DFT results

We ran r²SCAN on tetragonal Ag2GaInS4 (I-4) and found that its lowest ω_opt(Γ) (< 0 if imaginary) is 30.90 1/cm, its direction-averaged CLTE at room temperature is 5.348 ppm/°C, its macroscopic Grüneisen parameter at room temperature is 0.627, its isobaric heat capacity at room temperature is 184.00 J/(mol K) and its S(298.15 K) is 288.08 J/(mol K).
When cubic TiTe2 (Fd-3m) is calculated with PBEsol, the lowest ω_opt(Γ) (< 0 if imaginary) is 74.93 1/cm, the direction-averaged CLTE at room temperature is 13.93 ppm/°C, the macroscopic Grüneisen parameter at room temperature is 1.182, the isobaric heat capacity at room temperature is 74.04 J/(mol K) and the S(298.15 K) is 121.47 J/(mol K).